CrFe5Al2 in I4/mmm | PET-OMat-S (machine-learned potential) | average volume per atom 11.4 Å³/atom